Simulation summary

Within G₀W₀@HSE06, MoInO3 [R32] (start: HSE06) is found to have a QP energy gap Eg from HSE06-based G0W0 of 2.31 eV, a minimum spin-conserving direct band gap (HSE06+G0W0) of 2.41 eV, a splitting between majority- and minority-spin conduction band edges in HSE06-based G0W0 of 0.00 eV and an energy separation between spin-up and spin-down valence band maxima from one-shot GW on HSE06 of 0.00 eV.